Calculated properties

tetragonal Sr₂BeN₂ in I4/mmm, #139 by PET-MAD-S 1.6 (machine-learned potential) → volume of the unit cell 172.8 Å³, number of formula units Z 2, volume per atom 17.28 Å³
ZrNb2N3 in P4/mmm by PET-OMat-S (machine-learned potential) → unit-cell volume 137.2 Å³, number of formula units Z 2, volume per atom 11.44 Å³
hexagonal ScInO₃ in P6₃/mmc, #194 by DFT (PBEsol) → unit-cell volume (Z = 2) 128.2 Å³
Hf3V3C2N4 in P3m1 by N12 → conventional cell volume (12 atoms) 119.6 Å³
monoclinic Mg₃CrN₄ in C2/m, #12 by MACE-MPA-0 (machine-learned potential) → cell volume V 381.2 Å³, number of atoms in the cell 32, volume per atom 11.91 Å³
monoclinic Ga₂AlN₂Sb in Cm, #8 by DFT (PBE) → unit cell volume (Z = 4) 434.5 Å³
fluorite cadmium difluoride in Fm-3m, #225 by DFT (r2SCAN) → volume of the unit cell 156.4 Å³, number of formula units Z 4, volume per atom 13.04 Å³
monoclinic BiCdO₂Br in P2₁/m, #11 by r²SCAN+rVV10 → unit cell volume 197.2 Å³, number of formula units Z 2, volume per atom 19.72 Å³
monoclinic GeSiAs in C2/m, #12 by r²SCAN+rVV10 → conventional cell volume (Z = 8) 569.3 Å³, volume per atom 23.72 Å³
Sc2RhIrAl4 in Amm2 by DFT (r2SCAN) → unit-cell volume 273.8 Å³, number of formula units Z 2
CdP2 in Pna21 by DFT (r2SCAN) (remark: doubtful: two programs disagree under PBEsol) → cell volume (Z = 4) 280.7 Å³
orthorhombic Rb₂Mg₃GeAs₄ in C222, #21 by r²SCAN+rVV10 → unit cell volume (Z = 2) 537.6 Å³
trigonal Cr₂MoVN₄ in P3m1, #156 by MACE-MPA-0 (machine-learned potential) → cell volume 71.71 Å³, number of formula units Z 1
Cu2ZrIn in Fm-3m by DFT (r2SCAN) → conventional cell volume 260.5 Å³, number of atoms in the cell 16
orthorhombic SrPbHf₂S₆ in Imm2, #44 by DFT (r2SCAN) → unit cell volume (20 atoms) 472.0 Å³
SrPbHf2O6 in Pmm2 by PBE+U → unit cell volume 143.6 Å³, number of atoms in the cell 10
orthorhombic Ba₂Sr₃Pd in Immm, #71 by hybrid DFT (HSE06) → cell volume V (12 atoms) 623.3 Å³
monoclinic AgPS₃ in C2/m, #12 by r²SCAN+rVV10 → volume of the conventional unit cell (20 atoms) 419.8 Å³
scheelite-type BaWO4 in I41/a by vdW-DF2 → cell volume (Z = 4) 431.0 Å³, volume per atom 17.96 Å³
Ti₂ZnN MAX phase by DFT (PBEsol) → volume of the conventional unit cell (Z = 2) 102.1 Å³, volume per atom 12.76 Å³
cubic Mo₆IrAl in Pm-3, #200 by DFT (PBEsol) → unit cell volume 120.0 Å³, number of formula units Z 1, volume per atom 15.00 Å³
Na6STeCl2 in C2 by PET-OMat-S (machine-learned potential) → cell volume (20 atoms) 580.8 Å³, volume per atom 29.04 Å³
monoclinic CsRb₃Nb₄Cl₂₄ in P2, #3 by DFT (r2SCAN) → unit-cell volume 919.0 Å³, number of atoms in the cell 32
rhombohedral Ba₃Gd₄O₉ in R3, #146 by DFT (r2SCAN) → volume of the unit cell (hexagonal axes) 850.1 Å³, number of atoms in the cell 48